First-principles data

InSn (space group C2/m) was studied in GGA-PBE, where its unit cell volume (Z = 4) equals 223.3 Å³.

Within r²SCAN+rVV10, monoclinic gallium(II) sulfide (space group C2/m) is found to have a unit cell volume of 356.5 Å³ and a number of formula units Z of 8.

Within SevenNet-l3i5 (machine-learned potential), sodalite-type tetracalcium trialuminate is found to have a cell volume (46 atoms) of 699.0 Å³.

orthorhombic yttrium orthoferrite (space group Pnma) was studied in vdW-DF-cx, where its cell volume (20 atoms) equals 221.2 Å³ and its volume per atom equals 11.06 Å³.